{"compound": "KZnSb", "space_group": "P4/nmm", "method": "PBEsol", "298.15 K entropy [J/(mol K)]": 130.56}
{"compound": "Ge₂WF₈", "space_group": "P1̄", "method": "r2SCAN+U+rVV10", "constant-volume heat capacity at 50 K [J/(mol K)]": 68, "constant-volume heat capacity at 100 K [J/(mol K)]": 133, "constant-volume heat capacity at 200 K [J/(mol K)]": 204, "constant-volume heat capacity at 298 K [J/(mol K)]": 234, "constant-volume heat capacity at 600 K [J/(mol K)]": 263, "constant-volume heat capacity at 1000 K [J/(mol K)]": 270}
{"compound": "LaZn₂In₂", "space_group": "I4/mmm", "method": "r2SCAN", "E_above_hull [meV per atom]": 0.0, "E_coh [eV/atom]": 2.85, "D(E_F) [per eV per atom]": 0.29, "γ_bare [mJ/(mol K²)]": 3.45, "ρ [g/cm³]": 7.36}
{"compound": "Pt₅Sb₂", "space_group": "C2/c", "method": "r2SCAN", "E_above_hull [meV per atom]": 11, "E_coh [eV/atom]": 5.08, "D(E_F) [per eV per atom]": 0.46, "γ_bare [mJ/(mol K²)]": 7.63, "ρ [g/cm³]": 15.58, "E_form (SOC) [eV/atom]": -0.251}
{"compound": "GaAlSbAs", "space_group": "R3m", "method": "r2SCAN+rVV10", "phonon entropy S_ph(50 K) [J/(mol K)]": 18.4, "phonon entropy S_ph(100 K) [J/(mol K)]": 48.0, "phonon entropy S_ph(200 K) [J/(mol K)]": 97.6, "phonon entropy S_ph(298 K) [J/(mol K)]": 132.8, "phonon entropy S_ph(600 K) [J/(mol K)]": 199.2, "phonon entropy S_ph(1000 K) [J/(mol K)]": 249.6}
{"compound": "Mg₂Pt₃O₈", "space_group": "P6₃mc", "method": "r2SCAN, harmonic, at constant volume", "r2SCAN harmonic phonon heat capacity at 298 K [J/(mol K)]": 233}
{"compound": "amorphous Bi63Pb24Zn13 oxide", "method": "r2SCAN+rVV10", "remark": "a learned potential made the glass; the cells have voids", "vibrational entropy S_vib at room temperature [k_B per atom]": 3.72, "phonon zero-point energy [meV per atom]": 47.2}
{"compound": "niobium gallium carbide MAX phase (Nb2GaC)", "method": "PBEsol+DMFT", "Sommerfeld coefficient γ [mJ/(mol K²)]": 4.536}
{"compound": "Ti₂ZrNi₄Si₄", "space_group": "Immm", "method": "PBEsol+DMFT", "Sommerfeld coefficient γ [mJ/(mol K²)]": 3.85}
{"compound": "rubidium hexafluoromanganate(IV) (Rb2MnF6)", "space_group": "Fm3̄m", "method": "r2SCAN+U", "phonon entropy S_ph(50 K) [J/(mol K)]": 42.3, "phonon entropy S_ph(100 K) [J/(mol K)]": 103.5, "phonon entropy S_ph(200 K) [J/(mol K)]": 199.8, "phonon entropy S_ph(298 K) [J/(mol K)]": 270.0, "phonon entropy S_ph(600 K) [J/(mol K)]": 412.2, "phonon entropy S_ph(1000 K) [J/(mol K)]": 523.8}
{"compound": "magnesium metaborate (MgB2O4)", "space_group": "C2/c", "method": "r2SCAN+rVV10, harmonic, at constant volume", "r2SCAN harmonic phonon heat capacity at 298 K [J/(mol K)]": 91.7}
{"compound": "Ba6Mn2N6O", "space_group": "R-3", "method": "PBEsol+DMFT", "Sommerfeld coefficient γ [mJ/(mol K²)]": 82.58}